DFT results

Calculations on trirutile-type NiSb$_2$O$_6$ with r²SCAN+U yield a conduction-band effective mass of 0.29 mₑ.
With HSE06 + spin-orbit coupling, we obtain for monoclinic CoLaC$_2$ [#9] an intrinsic conductivity per relaxation time σ/τ at 300 K along the least conductive axis of 0.0062 ×10¹⁸ per Ω m s, an intrinsic conductivity per relaxation time σ/τ at 600 K along the least conductive axis of 0.26 ×10¹⁸ per Ω m s and an intrinsic conductivity per relaxation time σ/τ at 900 K along the least conductive axis of 1.0 ×10¹⁸ per Ω m s.